Formula & Space group & System & expt. & Theory & Remark & Result \\
\hline
ordered Mg0.5Zn0.5Se & No. 115 & Zn-on-Se antisite & - & r2SCAN+rVV10 with HSE06 band edges & further charges may be stable & number of unpaired electrons per defect of charge +4 0.00; number of unpaired electrons per defect of charge +2 0.00; number of unpaired electrons per defect of charge +1 1; number of unpaired electrons per defect of charge 0 0.00; number of unpaired electrons per defect of charge -1 1 \\
Pnma SrY2O4(001) on P42/mnm MgSb2O6(001) & - & - & - & r2SCAN+rVV10 with HSE06 band edges & - & valence band step from MgSb2O6 to SrY2O4 0.31 eV; conduction band step from MgSb2O6 to SrY2O4 2.34 eV \\
(001)-oriented antiferroelectric PbZrO3 surface & - & Pb2O2 termination above 2 O, from the bulk band edges & - & HSE06 & - & E_vac − E_CBM 1.31 eV \\
Au2Sn2O3 & No. 31 & - & - & r2SCAN+rVV10 & - & atomic volume 15.0 Å³ per atom \\
SrNb2V2O11 & Cm & - & - & r2SCAN & - & conduction-band effective mass along b 0.76 m_0; electron m* at 4° relative to the a axis 1.5 m_0; electron effective mass me* at 4° from the (001) normal 4.3 m_0 \\
LiZr8CoPd8Pb8 & No. 111 & double counting: fixed, bands: r2scan, kelvin: 600 & - & r2SCAN+DMFT at 600 K with a fixed double counting & - & magnetic-ion character at the poorer band edge in DMFT, set to 0 if gapless or if a wide band determines the gap 0.00 % \\
BaZrO3 (100) deposited on MoSe2 (0001) & - & - & - & r2SCAN+rVV10 & - & work of separation (WoS) 0.52 J/m²; closest atomic contact across the interface 3.04 Å; interface dipole 0.03 eV \\
Gd3Al2 & No. 136 & 155Gd Mössbauer parameters & - & r2SCAN & - & average isomer shift relative to the SmPd3 source 0.32 mm/s \\
rock-salt PaC & - & - & - & r2SCAN & - & formation energy -0.57 eV per atom \\
La2Ag3Al & Fmmm & - & - & r2SCAN & - & a 7.393 Å; b lattice parameter 9.545 Å; lattice parameter c 16.67 Å; density ρ 7.098 g/cm3; avg. NN distance rNN 2.890 Å; shortest Ag–neighbor distance in the first coordination shell 2.671 Å \\
Ca3MgO & No. 221 & - & - & PBEsol & - & density ρ 2.236 g/cm3; avg. NN distance rNN 2.665 Å; a 4.922 Å; avg. NN distance at the Ca site (2 neighbors) 2.461 Å \\
Ba3Mg2Ag4Zn2 & No. 164 & - & - & r2SCAN & - & CIE L* 86; a* 0.00; b* coordinate in CIELAB colour space 0.00; C*ab 1 \\
BeZnSi2As4 & No. 82 & Cu on the Be site & - & the study of a defect (r2SCAN, along one configuration coordinate) & - & defect emission linewidth (FWHM) at T = 300 K 0.13 eV \\
Zn5Ga & No. 189 & - & - & r2SCAN & - & mean net atomic charge of Zn from Bader analysis 0.02 e; mean net atomic charge of Ga from Bader analysis -0.11 e \\
Ba3In2O5Te & No. 123 & - & - & HSE06+SOC & - & equilibrium electron-hole pair density of the undoped crystal at 300 K 3.1e+15 cm^-3; equilibrium electron-hole pair density of the undoped crystal at 600 K 4.6e+17 cm^-3; equilibrium electron-hole pair density of the undoped crystal at 900 K 3.3e+18 cm^-3 \\
BaBi2Ta2O9 & No. 36 & - & - & r2SCAN & - & CBM effective mass 0.52 m_0 \\
Ta3TiC4 & Pmmm & - & - & PBEsol & - & D(E) averaged from about 0.2 eV below to about 0.2 eV above EF 0.333 states/eV per atom \\
Rb2Pu3TiO12 & R-3m & - & - & r2SCAN shifted to the HSE06 gap & - & long-wavelength index of refraction 2.29; high-frequency relative permittivity 5.24; real part of the complex refractive index at 589 nm 2.62; birefringence in the long-wavelength limit 0.156; optical birefringence at 589 nm 0.477; photon energy hν at the 1 per micron onset of direct absorption 2.27 eV \\
6R-CaGe2 & No. 166 & p-type conduction & - & r2SCAN+SOC & The undoped crystal's own electrons and holes change the coefficient by 10 μV/K or more up to 10²⁰ per cm³ at 300 K, up to 10²⁰ at 600 K and up to 10²⁰ at 900 K, and the second set's often at heavier doping and lower temperature too. Those values, of which some even have their sign reversed, hang on the overlap, and on giving electrons and holes the same relaxation time. r2SCAN can close a real gap. HSE06 gives these bands no gap & Seebeck coefficient at 900 K and a carrier concentration of 1e+18 cm⁻³ -74 uV/K; Seebeck coefficient at 900 K and a carrier concentration of 1e+19 cm⁻³ -73 uV/K; Seebeck coefficient at 900 K and a carrier concentration of 1e+20 cm⁻³ -62 uV/K; Seebeck coefficient at 900 K and a carrier concentration of 1e+21 cm⁻³ 28 uV/K \\
Zr3Co & Cmcm & - & density = 7.07 g/cm³ (PuBr3 (BRe3) type) & r2SCAN & - & modulus of rigidity 40.0 GPa; tensile modulus 106 GPa; ν 0.32; density ρ 6.93 g/cm3; K 99.5 GPa; Ranganathan–Ostoja-Starzewski anisotropy index 0.15 \\
PuGeF7 & No. 4 & - & - & r2SCAN shifted to the HSE06 gap & - & refractive index for 589 nm light polarised at an angle of 28° to the a-axis 1.49; refractive index nb at 589 nm 1.49; refractive index (589 nm, 39° from c) 1.51 \\
AlSe & No. 160 & start: r²SCAN & - & GW (G₀W₀@r2SCAN) & - & calculated Eg 3.07 eV \\
CdP2 (100)/KBiS2 (10-14) heterostructure & - & - & - & r2SCAN+rVV10 with HSE06 band edges & - & valence band step from KBiS2 to CdP2 1.07 eV \\
Hf3Sn & No. 221 & - & - & r2SCAN & - & absorption cross section per unit volume of a small sphere in water from 400 to 700 nm 16 μm²/μm³; absorption cross section per unit volume of a small sphere in water from 700 to 1350 nm 4.4 μm²/μm³ \\
AgBi3O2(PO4)2 & No. 1 & - & - & r2SCAN & - & calculated derivative of the smallest direct gap with respect to ln V -2.26 eV; K 56.7 GPa \\
Sc6PdGa3 & P21/m & - & - & r2SCAN & - & 4p orbital population per Ga atom (occupied states) 2.6; centroid of the occupied Ga 4p PDOS (EF = 0) -2.22 eV \\
Ta0.5W0.5 & No. 229 & chemically disordered alloy & - & r2SCAN & - & average Ta–Ta nearest-neighbor distance 2.83 Å; mean separation between nearest-neighbor tantalum and tungsten atoms 2.79 Å; average W–W nearest-neighbor distance 2.77 Å \\
D03 Fe3Ga & No. 225 & Sc on the Fe site (next to 8 Fe), 1 of 24 replaced & - & PBEsol+DMFT & - & largest paramagnetic-state d-shell local moment at long times 2.371 Bohr magnetons; largest instantaneous d-shell moment m_inst 2.641 Bohr magnetons \\
Nb9Pt4Ga & No. 140 & - & - & r2SCAN & - & atomic volume 17.0 Å³ per atom \\
BaAuGa3 & I4mm & - & - & PET-OMat-S (machine-learned potential) & - & bulk modulus 50 GPa \\
Cr3Co2N & No. 213 & - & - & r2SCAN+SOC & - & m_orb(Co) for M ∥ b 0.069 Bohr magnetons; orbital magnetic moment of cobalt with spins along the a axis 0.068 Bohr magnetons \\
ScNbW4 & F-43m & - & - & r2SCAN & - & plasma frequency 4.55 eV; rms band velocity at the Fermi level 6.47 ×10⁵ m/s; ρλ 16.6 ×10⁻¹⁶ Ω m² \\